Calculated properties

Q: What does r2SCAN meta-GGA give for Be4 Ni5 Si2 (Immm, #71)?
A: The volume of the unit cell is 216.0 Å³ and the number of atoms in the cell is 22.

Q: What does HSE06 hybrid DFT give for Co2 Fe8 Ge1 Sn1 (I4/mmm, #139)?
A: The unit cell volume is 318.2 Å³ and the number of formula units Z is 2.

Q: What does r²SCANh give for Ag1 O2 Pt1 (P2/m, #10)?
A: The unit-cell volume (Z = 2) is 107.8 Å³.

Task: estimate the PET-OMat-S (machine-learned potential) result for Ge14 Si1 Sn1 (P3m1, #156).
Answer: unit cell volume (16 atoms) 391.0 Å³

Task: estimate the PET-OMat-S (machine-learned potential) result for Mg3Ni3As4 (P-43m).
Answer: cell volume 187.0 Å³ and number of atoms in the cell 10

Task: estimate the r²SCAN50 result for Mg4 S1 Se1 Te2 (Amm2, #38).
Answer: conventional cell volume 447.9 Å³, number of formula units Z 2 and volume per atom 28.00 Å³

Q: What does r2SCAN meta-GGA give for Bi3 In5 (I4/mcm, #140)?
A: The unit cell volume is 924.6 Å³, the number of formula units Z is 4 and the volume per atom is 28.89 Å³.

Q: What does r2SCAN meta-GGA give for PrVO4 (I41/amd)?
A: The cell volume V (24 atoms) is 355.4 Å³.

Task: estimate the GGA-PBE result for Co1 Pt1 Si2 (Pmm2, #25).
Answer: unit cell volume (4 atoms) 52.35 Å³

Task: estimate the EAM (force field) result for Au8 Mg2 Pd1 (C2/m, #12).
Answer: conventional cell volume (22 atoms) 379.8 Å³

Task: estimate the GGA-PBEsol result for rocksalt germanium monosulfide.
Answer: volume of the conventional unit cell 152.0 Å³ and number of atoms in the cell 8

Q: What does r2SCAN meta-GGA give for half-Heusler ScNiBi?
A: The cell volume (12 atoms) is 239.4 Å³ and the volume per atom is 19.95 Å³.